Simulation summary

| Crystal | Symmetry | Functional | Result |
|---|---|---|---|
| Li2NiSi | P63/mmc | PBEsol | volume 13 Å³/atom |
| Y2Rh3Si | R-3m | r2SCAN | density 8.28 g/cm³; energy above competing phases 23 meV/atom; cohesive energy 5.87 eV/atom; states at Fermi level 0.49 per eV per atom |